First-principles data

| formula | symmetry | method | result |
|---|---|---|---|
| Cu2Pt5Ge | Pbam, No. 55 | r²SCAN | absorptive part of the interband relative permittivity at 3 eV 12; absorptive part of the interband relative permittivity at 5 eV 6.9 |
| NbBaAs | P4/nmm, No. 129 | r2SCAN+rVV10 | absorptive part of the interband relative permittivity at 3 eV 12; absorptive part of the interband relative permittivity at 5 eV 7.8 |
| Al3RhLa | I4mm, No. 107 | r²SCAN | absorptive part of the interband relative permittivity at 0.5 eV 74; absorptive part of the interband relative permittivity at 0.75 eV 66; absorptive part of the interband relative permittivity at 1 eV 40; absorptive part of the interband relative permittivity at 1.25 eV 23; absorptive part of the interband relative permittivity at 1.5 eV 20; absorptive part of the interband relative permittivity at 2 eV 14 |
| Ti4AuGeN2 | P-6m2 | r²SCAN | absorptive part of the interband relative permittivity at 3 eV 12; absorptive part of the interband relative permittivity at 5 eV 9.1 |